Task: estimate the PBE result for rhombohedral Sn2GeSi (#160).
Answer: unit cell volume (hexagonal axes) 347.2 Å³ and number of formula units Z 3

Task: estimate the r2SCAN result for LaAuGe (P63mc).
Answer: volume of the unit cell (6 atoms) 143.6 Å³

Q: What does PET-OMat-S (machine-learned potential) give for perovskite TiMnO3 (remark: not the ground state)?
A: The volume of the unit cell is 212.7 Å³, the number of formula units Z is 4 and the volume per atom is 10.64 Å³.

Task: estimate the PBEsol result for tetragonal Li2IrHg (#139).
Answer: unit cell volume 117.0 Å³ and number of atoms in the cell 8

Q: What does Stillinger-Weber (force field) give for triclinic Zn2Hg3CdTe6 (#1)?
A: The unit cell volume is 382.5 Å³, the number of atoms in the cell is 12 and the volume per atom is 31.87 Å³.

Task: estimate the GFN1-xTB (tight binding) result for monoclinic GeSi2C3 (#8).
Answer: cell volume V (12 atoms) 143.8 Å³

Q: What does PET-MAD-S 1.6 (machine-learned potential) give for cubic ordered Ba0.25Sr0.75 (#225)?
A: The volume of the unit cell (16 atoms) is 919.5 Å³.

Task: estimate the HSE06+D3 result for Sr2ZnSn2OS6 (P-421m).
Answer: cell volume 573.1 Å³, number of atoms in the cell 24 and volume per atom 23.88 Å³

Task: estimate the PW91 result for rutile MgF2.
Answer: volume of the conventional unit cell 69.53 Å³, number of formula units Z 2 and volume per atom 11.59 Å³

Task: estimate the PET-OMat-S (machine-learned potential) result for orthorhombic NbHf3O8 (#38).
Answer: unit cell volume 267.6 Å³ and number of formula units Z 2

Q: What does r2SCAN give for tetragonal Ga2RhCo (#123)?
A: The unit-cell volume is 101.0 Å³, the number of formula units Z is 2 and the volume per atom is 12.62 Å³.

Task: estimate the r2SCAN result for orthorhombic BiBa2KO5 (#71).
Answer: conventional cell volume (Z = 2) 338.8 Å³

Task: estimate the PBE result for rhombohedral ordered Na0.5Li0.5Ta0.5Nb0.5O3 (#146).
Answer: cell volume V (hexagonal axes) 352.4 Å³ and number of atoms in the cell 30

Q: What does r2SCAN give for tetragonal Ru5ZrSi4 (#123)?
A: The unit cell volume (10 atoms) is 133.2 Å³.

Q: What does PET-OMat-S (machine-learned potential) give for triclinic Al12ScZr3Hf4 (#1)?
A: The volume of the conventional unit cell is 371.4 Å³ and the number of atoms in the cell is 20.

Q: What does r2SCAN give for monoclinic Ca2O5S (#12)?
A: The cell volume V is 436.2 Å³ and the number of atoms in the cell is 32.